Simulation summary

Formula  Space group  Method  Result
CaBrCl  P21/m, #11  r²SCAN+rVV10  distance to the convex hull 18 meV/atom; cohesive energy 4.20 eV per atom; ρ 2.85 g/cm³
Rb2YAcS4  P2/m, #10  r²SCAN+rVV10  energy spacing of the two uppermost valence bands 0.00 eV